Computed values

r²SCAN gives Mo2NbB4 (space group Immm) a distance to the convex hull of 9 meV per atom, an energy of cohesion of 6.68 eV/atom, a D(EF) of 0.34 per eV per atom, a bare linear specific-heat coefficient γb of 5.67 mJ/(mol K²) and a D_calc of 7.92 g/cm3.
r²SCAN predicts that NbZrLaN3 (space group P21/m) has a distance to the convex hull of 18 meV per atom, an energy of cohesion of 6.68 eV/atom, a D(EF) of 0.32 per eV per atom, a bare linear specific-heat coefficient γb of 4.50 mJ/(mol K²) and a D_calc of 7.53 g/cm3.